Simulation summary

| crystal | space group | case | functional | Kurtz–Perry effective NLO coefficient d_KP at a fundamental wavelength of 1064 nm [pm/V] | max. d_SHG (all polarizations parallel, λ = 1064 nm) [pm/V] |
|---|---|---|---|---|---|
| RbKAgPS4 | I-4 | wavelength: 1064 | at 1064 nm, r2SCAN carried to HSE06's gap by Miller's rule | 10.17 | 13.89 |